Computed values

Q: What does r2SCAN+U give for monoclinic CaF5Ti (space group C2/c)?
A: The volume of the conventional unit cell (Z = 4) is 418.6 Å³.

Task: estimate the r²SCAN result for cubic MgRhRuTa (space group F-43m).
Answer: volume of the conventional unit cell 241.0 Å³, number of atoms in the cell 16 and volume per atom 15.06 Å³

Q: What does r²SCAN give for orthorhombic HfO6SnTe2Zr2 (space group Fmm2)?
A: The volume of the conventional unit cell (48 atoms) is 931.9 Å³.

Q: What does SevenNet-0 (machine-learned potential) give for Zn2SSe (space group R-3m)?
A: The volume of the conventional unit cell (hexagonal axes, 12 atoms) is 216.1 Å³.

Q: What does PET-OMAD-S (machine-learned potential) give for tetragonal GeMgTa (space group P4/nmm)?
A: The volume of the conventional unit cell is 109.9 Å³ and the number of formula units Z is 2.

Q: What does r2SCAN+rVV10 give for monoclinic Na2Sb3Te6 (space group C2/m)?
A: The volume of the conventional unit cell (Z = 2) is 715.2 Å³.

Task: estimate the r²SCAN result for orthorhombic BaCd2Hg2Sr (space group Imm2).
Answer: volume of the conventional unit cell 346.8 Å³ and number of formula units Z 2

Q: What does BEEF-vdW give for tetragonal HfMn2Nb (space group P4/mmm)?
A: The volume of the conventional unit cell (4 atoms) is 60.31 Å³ and the volume per atom is 15.08 Å³.

Q: What does r2SCAN+U give for rhombohedral GeNi2O6Pt (space group R3)?
A: The volume of the conventional unit cell (hexagonal axes, Z = 3) is 298.5 Å³.

Q: What does LDA give for Ta3VO10 (space group Pm)?
A: The volume of the conventional unit cell is 182.0 Å³ and the number of formula units Z is 1.

Task: estimate the r²SCAN result for orthorhombic Si5Te2Ti10 (space group Ccce).
Answer: volume of the conventional unit cell (Z = 4) 1122 Å³

Q: What does r²SCAN give for rhombohedral Ba2Mo15Se19 (space group R-3c)?
A: The volume of the conventional unit cell (hexagonal axes, Z = 6) is 4944 Å³.

Task: estimate the rev-vdW-DF2 result for hexagonal Ga2SeTe (space group P-6m2).
Answer: volume of the conventional unit cell 446.3 Å³, number of formula units Z 4 and volume per atom 27.89 Å³

Task: estimate the PBEsol result for rhombohedral Be4HgSSe4 (space group R3m).
Answer: volume of the conventional unit cell (hexagonal axes) 550.9 Å³ and number of atoms in the cell 30

Task: estimate the PBE0 result for monoclinic Al4BaLa4Li10O20Si (space group Cm).
Answer: volume of the conventional unit cell (80 atoms) 912.8 Å³

Task: estimate the r²SCAN result for tetragonal C2NiTh2 (space group I4/mmm).
Answer: volume of the conventional unit cell (10 atoms) 174.7 Å³ and volume per atom 17.47 Å³

Q: What does PBEsol give for R8 Si (space group R-3)?
A: The volume of the conventional unit cell (hexagonal axes, 24 atoms) is 425.7 Å³ and the volume per atom is 17.74 Å³.

Q: What does r2SCAN+rVV10 give for monoclinic Ac2K3PuSe6 (space group C2/m)?
A: The volume of the conventional unit cell (24 atoms) is 784.1 Å³.

Q: What does HSE06 give for orthorhombic AlSi2Y2 (space group Immm)?
A: The volume of the conventional unit cell (Z = 2) is 202.4 Å³.

Q: What does r2SCAN+rVV10 give for C12H12CoN4O4 (space group C2/c)?
A: The volume of the conventional unit cell (Z = 4) is 1267 Å³.

Q: What does LDA give for tetragonal NbSe8VY2 (space group I-4)?
A: The volume of the conventional unit cell (Z = 2) is 583.0 Å³ and the volume per atom is 24.29 Å³.

Q: What does revPBE give for trigonal Ge2SiSn3 (space group P3m1)?
A: The volume of the conventional unit cell (Z = 1) is 181.3 Å³.

Q: What does PBE give for TbB2H2 (space group P-3m1)?
A: The volume of the conventional unit cell (Z = 1) is 41.55 Å³.

Task: estimate the LDA result for rhombohedral MgRh (space group R-3m).
Answer: volume of the conventional unit cell (hexagonal axes, Z = 3) 84.89 Å³

Q: What does r²SCAN give for trigonal Mn2Ni9Pt (space group P-3m1)?
A: The volume of the conventional unit cell (Z = 1) is 137.7 Å³.

Q: What does PBE give for hexagonal PbS2Ta (space group P63/mmc)?
A: The volume of the conventional unit cell (8 atoms) is 178.5 Å³.

Task: estimate the r2SCAN+rVV10 result for orthorhombic NbO5V (space group Pnma).
Answer: volume of the conventional unit cell 458.9 Å³ and number of formula units Z 4

Task: estimate the PBEsol result for Ga5Al2As3Sb4 (space group R3m).
Answer: volume of the conventional unit cell (hexagonal axes, Z = 3) 1099 Å³

Task: estimate the MACE-MPA-0 (machine-learned potential) result for monoclinic O5TaV (space group P2/m).
Answer: volume of the conventional unit cell (14 atoms) 184.3 Å³

Q: What does MS2 give for L21 Cu2NiSn?
A: The volume of the conventional unit cell is 210.2 Å³, the number of atoms in the cell is 16 and the volume per atom is 13.14 Å³.

Task: estimate the HSE06 result for SrMg2Nb2O8 (space group R3m).
Answer: volume of the conventional unit cell (hexagonal axes, Z = 3) 541.3 Å³ and volume per atom 13.88 Å³

Task: estimate the MACE-MPA-0 (machine-learned potential) result for orthorhombic zinc diarsenide (ZnAs2) (space group Pna21).
Answer: volume of the conventional unit cell 289.4 Å³ and number of atoms in the cell 12